First-principles data

crystal, symmetry, case, functional, remark, result
"I4/mmm In(101) on C2/m Sr2Ru3O10(100), fit 2", -, -, r2SCAN+rVV10, -, interfacial work of separation 1.84 J/m2; minimum distance across the interface d_min 2.06 Å; work function of In minus that of Sr2Ru3O10 -0.163 eV
V2MnIr3, "Cmmm, #65", -, r2SCAN, -, electric field gradient V_zz at V 0.31 ×10²¹ V/m²; electric field gradient asymmetry η at the vanadium nucleus 0.49; magnitude of the V quadrupole coupling constant 0.392 MHz; highest zero-field quadrupole resonance frequency of the V nuclei 0.082 MHz
In2SiTe, I-42d, "temperature: 600, bands: hse06, carriers: electrons, doping: 19", r2SCAN's bands fitted to HSE06's (with spin-orbit coupling), -, "electronic band gap used (HSE06 hybrid functional, spin-orbit effects included) 0.98 eV"
NiPdAs, P-62m, -, r2SCAN, -, ε_2 at 0.5 eV excluding the intraband (Drude) term 53; ε_2 at 0.75 eV excluding the intraband (Drude) term 26; ε_2 at 1 eV excluding the intraband (Drude) term 24; ε_2 at 1.25 eV excluding the intraband (Drude) term 23; ε_2 at 1.5 eV excluding the intraband (Drude) term 21; ε_2 at 2 eV excluding the intraband (Drude) term 19
Nb7Ni, "Im-3m, #229", -, LDA, -, density of states within about 0.2 eV of the Fermi energy 0.912 states/eV per atom
La3Al9Ge2, "Immm, #71", -, r2SCAN, -, D(E_F) 0.38 per eV per atom
CaZr2Ni9, "R-3m, #166", -, r2SCAN, -, heat of formation -0.3 eV atom⁻¹
ordered Sb2Te2Se0.5S0.5, "P2/m, #10", -, MACE-MPA-0+D3(BJ) (machine-learned potential), -, lowest Γ-point phonon frequency excluding acoustic modes (imaginary reported as negative) 49.68 cm-1
trirutile-type Li2TiF6, -, p-type conduction, r2SCAN + spin-orbit coupling, -, max. power factor/τ (T = 300 K) 6.4 ×10¹⁰ W/(m K² s); max. power factor/τ (T = 600 K) 15 ×10¹⁰ W/(m K² s); max. power factor/τ (T = 900 K) 18 ×10¹⁰ W/(m K² s)
Y4N3, "I4/mmm, #139", -, r2SCAN, -, electron count per formula unit in the interstitial region 0.56
RbTlCaI4, "I4mm, #107", -, r2SCAN+rVV10, -, electric field gradient V_zz at Rb -2.25 ×10²¹ V/m²; electric field gradient asymmetry η at the rubidium nucleus 0.00; magnitude of the Rb quadrupole coupling constant 7.26 MHz; highest zero-field quadrupole resonance frequency of the Rb nuclei 3.63 MHz; electric field gradient V_zz at Tl -13.8 ×10²¹ V/m²; electric field gradient asymmetry η at the thallium nucleus 0.00
Zr3Pd4Bi2Sb2, "I-42m, #121", p-type conduction, r2SCAN + spin-orbit coupling, "The undoped crystal's own electrons and holes change the coefficient by 10 μV/K or more up to 10¹⁸ per cm³ at 600 K and up to 10¹⁹ at 900 K, and the second set's often at heavier doping and lower temperature too. Those values, of which some even have their sign reversed, hang on the gap, and on giving electrons and holes the same relaxation time. HSE06 gives these bands a gap of 0.58 eV", thermopower S with 1e+18 carriers/cm³ at 600 K 325 μV/K; thermopower S with 1e+19 carriers/cm³ at 600 K 410 μV/K; thermopower S with 1e+20 carriers/cm³ at 600 K 223 μV/K; thermopower S with 1e+21 carriers/cm³ at 600 K 84 μV/K
(110) Ti4MoNi surface, "P4/mmm, #123", 8.7 Å film, EAM (force field), -, specific surface energy 1.6 J/m2
zavaritskite (BiOF), -, "(101) surface, outermost layer F, subsurface O, from the bulk band edges", r2SCAN, -, surface ionisation energy 7.0 eV
Nb3Br8, R-3m, -, r2SCAN+rVV10, -, magnetization M 0.0 μB/atom
Sr2Cu2ZrS5, C2/m, "(31-1) surface, ending in Cu over SrS", r2SCAN, -, average surface stress (f_xx + f_yy)/2 (positive in tension) 0.7 N/m
Rb3RhO3, "Cmcm, #63", -, r2SCAN shifted to the HSE06 gap, -, "refractive index n along [100] at λ = 589 nm 1.97; n (E ∥ b, λ = 589 nm) 1.92; refractive index along the c axis at 589 nm 1.78"
In2VBr4, "Pbam, #55", -, HSE06, -, computed energy gap 1.4 eV
Ta6AlSb, Pm-3, -, r2SCAN, -, heat of formation -0.2 eV atom⁻¹
Ni14ZnSn, "P4/mmm, #123", -, r2SCAN, -, heat of formation 0.0 eV atom⁻¹
RuBi4I2, "I4/m, #87", -, r2SCAN, -, hole Fröhlich mass 6.9 m_e; electron Fröhlich mass 0.93 m_e
Ba2Pd4In5, "Fmmm, #69", -, r2SCAN, -, CIELAB lightness 80; colour parameter a* 7; b* (CIELAB color) 14; CIELAB chroma C* 15
Zr3NiIr2Zn2In, "Amm2, #38", -, r2SCAN, "metallic, and in good metals electrons carry most of the heat", Pugh ratio (K/G) 2.77; longitudinal sound velocity v_L 4.70 km/s; speed of sound (transverse waves) 2.32 km/s; average sound velocity 2.60 km/s; Debye temperature (Θ_D) 300 K; minimum lattice thermal conductivity κ_min 0.78 W/mK
Cs2RbSnSb2, Ibam, -, r2SCAN+rVV10, -, density of states at the Fermi level with spin-orbit coupling 0.36 per eV per atom
BaAgAuBi2, "P2_1/m, #11", -, r2SCAN+rVV10, -, CIELAB lightness 74; colour parameter a* 3; b* (CIELAB color) -4; CIELAB chroma C* 5
Mn7W(PO4)12, "P1, #1", -, r2SCAN+U, -, n(Mn 3d) per atom summed over filled states 4.7; DOS-weighted average of E − E_F over occupied Mn 3d states -4.24 eV; n(W 5d) per atom summed over filled states 3.0; DOS-weighted average of E − E_F over occupied W 5d states -5.71 eV; n(P 3p) per atom summed over filled states 1.0; DOS-weighted average of E − E_F over occupied P 3p states -5.21 eV
NiPt4Au, "P4/mmm, #123", -, r2SCAN, -, m(Ni) 1.09 μB
Sr2Zr7O16, "R-3, #148", Li replacing Sr (LiSr), HSE06, -, (2+/1+) defect level above the top of the valence band 1.01 eV; (2+/1+) defect level below the bottom of the conduction band 4.66 eV; (1+/1-) defect level above the top of the valence band 1.44 eV; (1+/1-) defect level below the bottom of the conduction band 4.23 eV
TiNb3W3Al, "R3, #146", "+1.5% uniaxial strain along [11-20], other dimensions held", PBEsol+DMFT, -, largest paramagnetic-state d-shell local moment at long times 0.058 μB; largest equal-time local magnetic moment of any d shell 1.730 μB; mass enhancement m*/m 1.063
amorphous Si57H35C8 (mass density 2.213 g cm⁻³), -, -, r2SCAN+rVV10, a learned potential made the glass, Young's modulus E 92.710 GPa; average coordination number 4.031; average bond length d_avg 2.285 Å; energy of formation ΔE_f 0.153 eV atom⁻¹; hydrostatic pressure P 6.296 GPa
Ca3BiTe, "Cmce, #64", at 300 K, r2SCAN+rVV10, -, a-axis lattice thermal conductivity 0.87 W/mK; lattice thermal conductivity along the b axis 1.4 W/mK; LTC along the c-axis 1.3 W/mK
ordered BiIn0.5Ga0.5O3, "P2_1/c, #14", -, r2SCAN shifted to the HSE06 gap, -, long-wavelength index of refraction 2.37; electronic part of the relative permittivity (ε_el) 5.63; n at 589 nm 2.47; long-wavelength refractive-index anisotropy 0.038; optical anisotropy Δn (589 nm) 0.042; reciprocal dispersive power 19